Calculated properties

Q: What does r²SCAN give for Nd2TeO6 [P212121]?
A: The C11 is 214 GPa, the C12 is 95.3 GPa, the C13 is 103 GPa, the C22 is 199 GPa, the C23 is 80.8 GPa and the C33 is 193 GPa.